Computed values

Task: estimate the DFT (r2SCAN) result for SrInReO6 (space group P-31c).
Answer: unit-cell volume (Z = 2) 263.3 Å³

Task: estimate the WC result for Cu4RuTi (space group F-43m).
Answer: volume of the conventional unit cell (Z = 4) 299.2 Å³ and volume per atom 12.47 Å³